Calculated properties

Task: estimate the DFT (r2SCAN) result for GdTe (Fm-3m).
Answer: ΔEf -1.6 eV/atom

Task: estimate the r2SCAN+U result for CeMo2O7 (I4/mmm).
Answer: D_calc 5.84 g/cm^3, formation energy with respect to competing phases 104 meV per atom and density of states at the Fermi level 0.29 per eV per atom